Q: What does r2SCAN meta-GGA give for Ti2ZnN (space group P63/mmc) (+1% biaxial strain in the (0001) plane)?
A: The lattice strain perpendicular to the (0001) planes is -0.529 %.

Q: What does r2SCAN meta-GGA give for BaTiP2S8 (space group P-3) (+1.5% biaxial strain in the (0001) plane)?
A: The lattice strain perpendicular to the (0001) planes is -0.957 %.

Q: What does HSE06 hybrid DFT give for CsICl6 (space group R-3, #148) (under biaxial strain of -1.5% in the (0001) plane)?
A: The lattice strain perpendicular to the (0001) planes is 0.649 %.

Task: estimate the r2SCAN meta-GGA result for AlB4N3P2 (space group R3m) (-1% biaxial strain in the (0001) plane).
Answer: lattice strain perpendicular to the (0001) planes 0.249 %

Task: estimate the r2SCAN meta-GGA result for InCdGaF6 (space group P312) (+2.4% biaxial strain in the (0001) plane).
Answer: lattice strain perpendicular to the (0001) planes -4.306 %